Sr3AsSb (Pmmn) / SCAN+rVV10 / calculated E_gap: 1.1 eV